Computed values

Compound  Space group  Theory  Plasma frequency [eV]  Rms Fermi velocity [×10⁵ m/s]  Resistivity times mean free path [×10⁻¹⁶ Ω m²]  Lowest plasma frequency [eV]  Highest plasma frequency [eV]  Resistivity times mean free path along best axis [×10⁻¹⁶ Ω m²]
La-Pd-In compound LaPdIn$_2$  Cmcm, #63  DFT (r2SCAN)  3.25  3.43  18.0  3.14  3.37  17.7